First-principles data

P4O6S2 [C2/c]
functional: r2SCAN+D4
theoretical band gap: 3.86 eV

OsRuLi2O6 [R3]
functional: DFT-r2SCAN
theoretical band gap: 0.00 eV

β-AlPt
functional: DFT-r2SCAN
net magnetic moment: 0.00 μB per atom

Bi4Sb2Te9 [Cm], freestanding sheet, 2 layers
functional: r2SCAN+D4
theoretical band gap: 0.69 eV

AlGa2P3 [I-4m2]
functional: PET-OMAD-S (machine-learned potential)
bulk modulus: 80 GPa

Cu2SeS4 [C2]
functional: DFT-PBE
formation energy: 0.04 eV per atom

cubic strontium fluoride, at 6 GPa
functional: DFT (LDA)
lowest optical phonon at the zone centre (negative if imaginary): 275.3 cm⁻¹

AuPd2Lu [P42/mmc]
functional: DFT-r2SCAN
resistivity at 300 K: 14.6 μΩ cm

Mn4NaHTe4 [I-4]
functional: DFT-r2SCAN
density: 5.42 g/cm³
cohesive energy: 3.08 eV/atom

Ac2InSe4Cl [C2/m]
functional: r2SCAN+rVV10
density: 6.96 g/cm³
energy above competing phases: 53 meV/atom
cohesive energy: 4.71 eV/atom

MgCaO2 [R-3m]
functional: DFT-PBEsol
volume: 11.4 Å³ per atom

Sn2VMoS8 [C2/m]
functional: DFT (LDA)
remark: doubtful: it includes the strain energy of another functional's geometry
formation energy: -0.62 eV per atom